Computed values

Task: estimate the r²SCAN+rVV10 with HSE06 band edges result for Se vacancy in MgZnSe2 (space group P-4m2) (in the growth that favours it most).
Answer: charge-state +2 formation energy (E_F at the VB maximum) -0.62 eV, charge-state +1 formation energy (E_F at the VB maximum) 1.06 eV, charge-state 0 formation energy (E_F at the VB maximum) 2.49 eV, charge-state -1 formation energy (E_F at the VB maximum) 5.20 eV and charge-state -2 formation energy (E_F at the VB maximum) 8.17 eV